DFT results

## KPb<sub>2</sub>(CO<sub>3</sub>)<sub>2</sub>F (P6<sub>3</sub>/mmc)
r2SCAN+rVV10 and r2SCAN results
Frohlich constant for electrons: 3.70
stabilisation energy of the electron polaron: 143 meV
conduction-band polaron mass: 1.4 m_e
dimensionless Fröhlich hole–phonon coupling constant: 5.37
E<sub>bind</sub> of the hole polaron: 211 meV
average longitudinal optical (LO) phonon energy: 36 meV

## Rb<sub>6</sub>HgS<sub>4</sub> (P6<sub>3</sub>mc)
r2SCAN+rVV10 and r2SCAN results
Frohlich constant for electrons: 1.96
stabilisation energy of the electron polaron: 53 meV
conduction-band polaron mass: 0.52 m_e
dimensionless Fröhlich hole–phonon coupling constant: 7.20
average longitudinal optical (LO) phonon energy: 26 meV

## scheelite-type CaMoO4 (I41/a)
DFT (r2SCAN) results
Frohlich constant for electrons: 4.65
stabilisation energy of the electron polaron: 300 meV
conduction-band polaron mass: 10 m_e
dimensionless Fröhlich hole–phonon coupling constant: 4.66
E<sub>bind</sub> of the hole polaron: 302 meV
average longitudinal optical (LO) phonon energy: 60 meV

## BaSe2F10 (C2/c)
r2SCAN+rVV10 and r2SCAN results
Frohlich constant for electrons: 7.60
dimensionless Fröhlich hole–phonon coupling constant: 10.6
average longitudinal optical (LO) phonon energy: 46 meV

## Ag<sub>2</sub>SiTe<sub>2</sub>Se (Cmc2<sub>1</sub>)
r2SCAN+rVV10 and r2SCAN results
Frohlich constant for electrons: 0.207
stabilisation energy of the electron polaron: 4.7 meV
conduction-band polaron mass: 0.13 m_e
dimensionless Fröhlich hole–phonon coupling constant: 0.446
E<sub>bind</sub> of the hole polaron: 10 meV
polaron-renormalised hole mass: 0.63 m_e

## AgCu2TaSe4 (P-42m)
r2SCAN+rVV10 and r2SCAN results
Frohlich constant for electrons: 0.192
stabilisation energy of the electron polaron: 4.8 meV
conduction-band polaron mass: 1.1 m_e
dimensionless Fröhlich hole–phonon coupling constant: 0.163
E<sub>bind</sub> of the hole polaron: 4.1 meV
polaron-renormalised hole mass: 0.76 m_e

## MgHfWO<sub>6</sub> (P4<sub>2</sub>nm)
DFT (r2SCAN) results
Frohlich constant for electrons: 3.46
stabilisation energy of the electron polaron: 301 meV
conduction-band polaron mass: 4.9 m_e
dimensionless Fröhlich hole–phonon coupling constant: 3.31
E<sub>bind</sub> of the hole polaron: 289 meV
polaron-renormalised hole mass: 4.3 m_e

## InZr<sub>3</sub>F<sub>15</sub> (R-3c)
DFT (r2SCAN) results
Frohlich constant for electrons: 15.7
dimensionless Fröhlich hole–phonon coupling constant: 15.7
average longitudinal optical (LO) phonon energy: 65 meV

## alpha-BeCl<sub>2</sub> (Ibam)
r2SCAN+rVV10 and r2SCAN results
Frohlich constant for electrons: 1.06
stabilisation energy of the electron polaron: 83 meV
conduction-band polaron mass: 0.75 m_e
dimensionless Fröhlich hole–phonon coupling constant: 2.61
E<sub>bind</sub> of the hole polaron: 209 meV
polaron-renormalised hole mass: 7.1 m_e

## Sr2Se3 (C2/c)
r2SCAN+rVV10 and r2SCAN results
Frohlich constant for electrons: 2.12
stabilisation energy of the electron polaron: 46 meV
conduction-band polaron mass: 0.92 m_e
average longitudinal optical (LO) phonon energy: 20 meV

## okayamalite (Ca<sub>2</sub>SiB<sub>2</sub>O<sub>7</sub>)
DFT (r2SCAN) results
Frohlich constant for electrons: 2.20
stabilisation energy of the electron polaron: 198 meV
conduction-band polaron mass: 0.93 m_e
average longitudinal optical (LO) phonon energy: 88 meV

## MgAs2Se4 (R-3m)
r2SCAN+rVV10 and r2SCAN results
Frohlich constant for electrons: 0.617
stabilisation energy of the electron polaron: 14 meV
conduction-band polaron mass: 0.19 m_e
dimensionless Fröhlich hole–phonon coupling constant: 1.64
E<sub>bind</sub> of the hole polaron: 40 meV
polaron-renormalised hole mass: 1.8 m_e

## ZnSnP<sub>2</sub> (P-4m2)
DFT (r2SCAN) results
Frohlich constant for electrons: 0.129
stabilisation energy of the electron polaron: 5.3 meV
conduction-band polaron mass: 0.18 m_e
dimensionless Fröhlich hole–phonon coupling constant: 0.181
E<sub>bind</sub> of the hole polaron: 7.4 meV
average longitudinal optical (LO) phonon energy: 41 meV

## Lu(SeO<sub>3</sub>)F (P2<sub>1</sub>/m)
DFT (r2SCAN) results
Frohlich constant for electrons: 4.84
stabilisation energy of the electron polaron: 265 meV
dimensionless Fröhlich hole–phonon coupling constant: 6.69
average longitudinal optical (LO) phonon energy: 51 meV

## MgSc<sub>2</sub>F<sub>8</sub> (C2/m)
DFT (r2SCAN) results
Frohlich constant for electrons: 10.7
dimensionless Fröhlich hole–phonon coupling constant: 8.21
average longitudinal optical (LO) phonon energy: 66 meV

## MgCd3Te4 (Amm2)
r2SCAN+rVV10 and r2SCAN results
Frohlich constant for electrons: 0.375
stabilisation energy of the electron polaron: 8.4 meV
conduction-band polaron mass: 0.13 m_e
dimensionless Fröhlich hole–phonon coupling constant: 0.829
E<sub>bind</sub> of the hole polaron: 19 meV
average longitudinal optical (LO) phonon energy: 22 meV